| crystal | space group | method | result |
|---|---|---|---|
| ordered TcSe0.5S1.5 | Imm2, #44 | DFT-r2SCAN | unit cell volume (24 atoms) 438.0 Å³; volume per atom 18.25 Å³ |
| ZrC | P63/mmc, #194 | RPBE | unit cell volume (4 atoms) 52.94 Å³ |
| SnAu4Sb | P4mm, #99 | DFT-PBEsol | unit cell volume (Z = 1) 121.5 Å³; volume per atom 20.25 Å³ |
| SrSnSe2 | R-3m | DFT-PBE | unit cell volume (hexagonal axes, Z = 3) 360.1 Å³ |
| Sn2Cu5Ag | Pmm2, #25 | DFT-PBEsol | unit cell volume (8 atoms) 117.0 Å³ |
| Cu4RuTa | F-43m, #216 | DFT-PBEsol | unit cell volume 297.4 Å³; number of formula units Z 4 |
| W6O17 | P2/m, #10 | DFT-r2SCAN | unit cell volume (Z = 1) 320.6 Å³; volume per atom 13.94 Å³ |
| elpasolite Cs2NaBiF6 | Fm-3m | DFT-PBE | unit cell volume (Z = 4) 818.8 Å³; volume per atom 20.47 Å³ |